First-principles data

compound; symmetry; case; method; remark; result
Rb2CuTaSe4; No. 70; Ta_Cu center; r²SCAN+rVV10 with HSE06 band edges; further charges may be stable; "unpaired-spin count for q = +1 1; unpaired-spin count for q = 0 0.00; unpaired-spin count for q = -1 1"
wurtzite-kesterite Cu2ZnSiS4; -; Zn_Si center; r²SCAN with HSE06 band edges; further charges may be stable; "unpaired-spin count for q = 0 2; unpaired-spin count for q = -1 1; unpaired-spin count for q = -2 0.00"
Li3TlTiS4; No. 215; Co_Li center; r²SCAN+rVV10 with HSE06 band edges; further charges may be stable; "unpaired-spin count for q = +1 3; unpaired-spin count for q = 0 2; unpaired-spin count for q = -1 1"
Ca3Ga2P4; No. 15; Ga_i center; r²SCAN with HSE06 band edges; -; "unpaired-spin count for q = +3 0.00; unpaired-spin count for q = +2 1; unpaired-spin count for q = +1 0.00; unpaired-spin count for q = 0 1"
Ba2InSbO6; Fm-3m; Si on Sb's site; r²SCAN with HSE06 band edges; further charges may be stable; "unpaired-spin count for q = 0 1; unpaired-spin count for q = -1 0.00"
Hg3ZnS4; P-43m; S on Zn's site; r²SCAN+rVV10 with HSE06 band edges; -; "unpaired-spin count for q = +2 0.00; unpaired-spin count for q = +1 1; unpaired-spin count for q = 0 0.00"
RbPt2S3; R-3m; interstitial H; r²SCAN with HSE06 band edges; -; "unpaired-spin count for q = +1 0.00; unpaired-spin count for q = 0 1; unpaired-spin count for q = -1 0.00"
ZnO; No. 186; substitutional vanadium on the Zn site, site 2b at 1/3 2/3 0.83; r²SCAN with HSE06 band edges; further charges may be stable; "unpaired-spin count for q = +3 0.00; unpaired-spin count for q = +2 1; unpaired-spin count for q = +1 2"